Formula & Symmetry & Functional & Result \\
\hline
FrLuMo$_2$O$_8$ & P$\bar{3}$m1 & r2SCAN+U & root mean square atomic displacement (O, ∥ c, 298 K) 0.176 Å; u$_{rms}$,⊥c(O, 298 K) 0.173 Å \\
Ba3PtAl10O20 & C2/m & r2SCAN meta-GGA & r.m.s. amplitude of vibration of aluminum parallel to the a axis at 298 K 0.067 Å; u$_{rms}$(Al) along b at 298 K 0.064 Å; root mean square atomic displacement (Al, ∥ c, 298 K) 0.062 Å; r.m.s. amplitude of vibration of oxygen parallel to the a axis at 298 K 0.085 Å; u$_{rms}$(O) along b at 298 K 0.080 Å; root mean square atomic displacement (O, ∥ c, 298 K) 0.082 Å \\
Cu2GaAlTe4 & I-42m & r2SCAN+rVV10 & root mean square atomic displacement (Cu, ∥ c, 298 K) 0.128 Å; u$_{rms}$,⊥c(Cu, 298 K) 0.124 Å; root mean square atomic displacement (Ga, ∥ c, 298 K) 0.105 Å; u$_{rms}$,⊥c(Ga, 298 K) 0.107 Å; root mean square atomic displacement (Al, ∥ c, 298 K) 0.106 Å; u$_{rms}$,⊥c(Al, 298 K) 0.105 Å \\
BLa$_3$O$_9$W & P6$_3$ & r2SCAN meta-GGA & root mean square atomic displacement (La, ∥ c, 298 K) 0.079 Å; u$_{rms}$,⊥c(La, 298 K) 0.076 Å; root mean square atomic displacement (W, ∥ c, 298 K) 0.067 Å; u$_{rms}$,⊥c(W, 298 K) 0.065 Å; root mean square atomic displacement (B, ∥ c, 298 K) 0.083 Å; u$_{rms}$,⊥c(B, 298 K) 0.080 Å \\
MnRb$_2$Te$_2$ & Ibam & r2SCAN+rVV10 & r.m.s. amplitude of vibration of tellurium parallel to the a axis at 298 K 0.164 Å; u$_{rms}$(Te) along b at 298 K 0.155 Å; root mean square atomic displacement (Te, ∥ c, 298 K) 0.137 Å \\
AgInSiS4 & I-4 & r2SCAN meta-GGA & root mean square atomic displacement (S, ∥ c, 298 K) 0.136 Å; u$_{rms}$,⊥c(S, 298 K) 0.120 Å \\
C$_2$HgIKN$_2$ & Cmcm & r2SCAN+rVV10 & r.m.s. amplitude of vibration of carbon parallel to the a axis at 298 K 0.193 Å; u$_{rms}$(C) along b at 298 K 0.171 Å; root mean square atomic displacement (C, ∥ c, 298 K) 0.166 Å; r.m.s. amplitude of vibration of nitrogen parallel to the a axis at 298 K 0.230 Å; u$_{rms}$(N) along b at 298 K 0.176 Å; root mean square atomic displacement (N, ∥ c, 298 K) 0.215 Å \\
Li$_8$O$_6$Pu & R$\bar{3}$ & r2SCAN meta-GGA & root mean square atomic displacement (Li, ∥ c, 298 K) 0.120 Å; u$_{rms}$,⊥c(Li, 298 K) 0.110 Å; root mean square atomic displacement (Pu, ∥ c, 298 K) 0.060 Å; u$_{rms}$,⊥c(Pu, 298 K) 0.063 Å; root mean square atomic displacement (O, ∥ c, 298 K) 0.088 Å; u$_{rms}$,⊥c(O, 298 K) 0.086 Å \\
delafossite CuRhO2 & R-3m & r2SCAN meta-GGA & root mean square atomic displacement (Cu, ∥ c, 298 K) 0.066 Å; u$_{rms}$,⊥c(Cu, 298 K) 0.122 Å; root mean square atomic displacement (Rh, ∥ c, 298 K) 0.064 Å; u$_{rms}$,⊥c(Rh, 298 K) 0.056 Å; root mean square atomic displacement (O, ∥ c, 298 K) 0.070 Å; u$_{rms}$,⊥c(O, 298 K) 0.073 Å \\
HgK$_2$O$_2$ & I4/mmm & r2SCAN meta-GGA & root mean square atomic displacement (K, ∥ c, 298 K) 0.128 Å; u$_{rms}$,⊥c(K, 298 K) 0.130 Å; root mean square atomic displacement (Hg, ∥ c, 298 K) 0.113 Å; u$_{rms}$,⊥c(Hg, 298 K) 0.126 Å; root mean square atomic displacement (O, ∥ c, 298 K) 0.117 Å; u$_{rms}$,⊥c(O, 298 K) 0.141 Å \\
KPPdS$_4$ & P4$_2$/mnm & r2SCAN+rVV10 & root mean square atomic displacement (K, ∥ c, 298 K) 0.173 Å; u$_{rms}$,⊥c(K, 298 K) 0.216 Å; root mean square atomic displacement (Pd, ∥ c, 298 K) 0.156 Å; u$_{rms}$,⊥c(Pd, 298 K) 0.155 Å; root mean square atomic displacement (P, ∥ c, 298 K) 0.152 Å; u$_{rms}$,⊥c(P, 298 K) 0.167 Å \\
PbBiO2Cl & Cmcm & r2SCAN meta-GGA & r.m.s. amplitude of vibration of oxygen parallel to the a axis at 298 K 0.094 Å; u$_{rms}$(O) along b at 298 K 0.115 Å; root mean square atomic displacement (O, ∥ c, 298 K) 0.093 Å; r.m.s. amplitude of vibration of chlorine parallel to the a axis at 298 K 0.141 Å; u$_{rms}$(Cl) along b at 298 K 0.162 Å; root mean square atomic displacement (Cl, ∥ c, 298 K) 0.134 Å \\